DFT results

Q: What does r2SCAN give for RbAgRuF6 (P312)?
A: The theoretical energy gap is 0.58 eV.

Task: estimate the r2SCAN result for BaTaS3 (P63/mmc).
Answer: R at λ = 450 nm 31 %, R at λ = 550 nm 29 %, R at λ = 633 nm 23 % and R at λ = 650 nm 22 %

Task: estimate the LDA result for SrPS4 (P-1).
Answer: hole effective mass (harmonic mean over directions) 0.767 mₑ

Q: What does r2SCAN with HSE06 band edges give for substitutional nitrogen on the oxygen site (N_O) in KNaNdTaO5 (P4/nmm) (Wyck. 2c, x/a = 0.25, y/b = 0.25, z/c = 0.97)?
A: The E_ZPL (electron capture, initial charge 0) is 3.07 eV, the Franck–Condon shift for electron capture at charge 0 is 1.05 eV, the average vibrational quantum for electron capture by a centre of charge 0 is 65 meV, the lower bound to the Huang-Rhys S factor for electron capture at a centre in charge state 0 is 16.2, the classical energy barrier to non-radiative electron capture by the defect in charge state 0 is 0.96 eV and the peak emission energy E_em for electron capture at charge 0 (if radiative) is 2.01 eV.

Task: estimate the r2SCAN result for Ta 4f core electrons in TaVO5 (Pnma) (reference: tantalum, in space group 229).
Answer: binding energy below the valence band edge 23.70 eV, XPS binding energy shift 2.10 eV, initial-state contribution to the core-level shift 0.28 eV and BE shift due to core-hole screening 1.82 eV

Task: estimate the r2SCAN result for Pd3CrO6 (Cmmm).
Answer: Pd 4d partial density of states at the Fermi level per eV per Pd atom 0.11, Cr 3d partial density of states at the Fermi level per eV per Cr atom 0.083 and O 2p partial density of states at the Fermi level per eV per O atom 0.046

Q: What does r2SCAN give for Sr2AuZnN (P21/m)?
A: The unscreened free-carrier plasma energy ħω_p is 2.30 eV, the smallest principal Drude plasma energy ħω_p is 1.23 eV, the lowest plasmon excitation energy is 10.31 eV, the solar absorptivity of the opaque material is 56 %, the visible transmittance T_vis at a film thickness of 10 nm is 55 % and the spectral extent of optical hyperbolicity is 0.17 eV.

Task: estimate the r2SCAN+U result for lithium chromium pyrophosphate (P21).
Answer: maximum phonon wavenumber 1257 cm^-1, frequency of the highest longitudinal optical (LO) mode at the Γ point 1246 cm^-1, ⟨ω_ph⟩ 521 cm^-1, Θ_D from the first moment of the phonon DOS 999 K, largest frequency gap in the phonon band structure 151 cm^-1 and ZPVE 96.9 meV per atom